| formula | symmetry | functional | hole Fröhlich polaron binding energy [meV] | Fröhlich polaron binding energy Ep (electron) [meV] |
|---|---|---|---|---|
| CdZn7Se8 | F-43m | DFT (r2SCAN) | 28 | 11 |